DFT results

Q: What does optB88-vdW give for ErPdBi (space group F-43m)?
A: The cell volume V (12 atoms) is 297.1 Å³.

Task: estimate the r2SCAN meta-GGA result for CoAlPb (space group Pnma).
Answer: unit cell volume (Z = 4) 209.9 Å³ and volume per atom 17.49 Å³

Task: estimate the DFT (PBE) result for SiPd (space group I-4m2).
Answer: volume of the unit cell 63.20 Å³ and number of atoms in the cell 4

Q: What does DFT (PBEsol) give for YGa6As7 (space group R3m)?
A: The cell volume V (hexagonal axes) is 1006 Å³ and the number of formula units Z is 3.

Q: What does r2SCAN meta-GGA give for ScMgAu (space group P-62m)?
A: The unit cell volume (9 atoms) is 180.7 Å³ and the volume per atom is 20.08 Å³.

Q: What does MACE-MPA-0 (machine-learned potential) give for TiZrWN3 (space group P-6)?
A: The unit cell volume is 62.87 Å³ and the number of formula units Z is 1.

Task: estimate the r2SCAN meta-GGA result for zircon-type scandium orthovanadate.
Answer: unit cell volume (24 atoms) 281.3 Å³

Task: estimate the DFT (PBEsol) result for Nb3Sb (space group Pm-3n).
Answer: unit cell volume 143.4 Å³ and number of formula units Z 2

Q: What does DFT (PBEsol) give for B2 cobalt monoaluminide?
A: The volume of the unit cell (Z = 1) is 22.48 Å³ and the volume per atom is 11.24 Å³.

Task: estimate the MACE-MPA-0 (machine-learned potential) result for TaNbAl6 (space group C2).
Answer: volume of the unit cell 736.5 Å³ and number of formula units Z 6

Task: estimate the r2SCAN meta-GGA result for strontium gallium sulfide (SrGa2S4) (space group Cccm).
Answer: conventional cell volume (28 atoms) 668.6 Å³ and volume per atom 23.88 Å³

Task: estimate the DFT (PBEsol) result for VWIrPt (space group Pmmm).
Answer: unit-cell volume 56.90 Å³ and number of formula units Z 1

Task: estimate the r2SCAN meta-GGA result for CeIn5(BO3)6 (space group P-3).
Answer: unit cell volume 329.1 Å³, number of atoms in the cell 30 and volume per atom 10.97 Å³

Q: What does DFT (PBEsol) give for CrFeCo2 (space group C2/m)?
A: The unit cell volume is 163.1 Å³, the number of formula units Z is 4 and the volume per atom is 10.19 Å³.

Task: estimate the rVV10 result for Zr2PbGeS6Se2 (space group Cm).
Answer: conventional cell volume (24 atoms) 584.3 Å³

Task: estimate the r2SCAN meta-GGA result for Ni2O(PO4) (space group I41/amd).
Answer: unit cell volume 329.3 Å³ and number of atoms in the cell 32

Task: estimate the SG4 result for BaNiZn (space group P-6m2).
Answer: conventional cell volume 71.03 Å³ and number of formula units Z 1

Task: estimate the DFT (PBE) result for GaAlN2 (space group P3m1).
Answer: volume of the conventional unit cell (4 atoms) 45.80 Å³

Q: What does DFT (PBEsol) give for BaMnO3 (space group P63mc)?
A: The unit cell volume is 134.0 Å³ and the number of formula units Z is 2.

Q: What does DFT (PBEsol) give for W2ZrPd4Ge2Si2 (space group Immm)?
A: The volume of the unit cell is 334.9 Å³ and the number of atoms in the cell is 22.

Task: estimate the HSE06 hybrid DFT result for Mo3Ir2Cu3 (space group R32).
Answer: unit cell volume (hexagonal axes) 333.9 Å³ and number of atoms in the cell 24

Task: estimate the r2SCAN+rVV10 result for ScZr2Br2Cl5 (space group C2).
Answer: unit cell volume 1018 Å³ and number of formula units Z 4

Task: estimate the r2SCAN meta-GGA result for LaCo2As2 (space group I4/mmm).
Answer: cell volume V 172.6 Å³, number of formula units Z 2 and volume per atom 17.26 Å³

Task: estimate the r2SCAN meta-GGA result for ScZrIn (space group I4mm).
Answer: unit cell volume (Z = 2) 137.8 Å³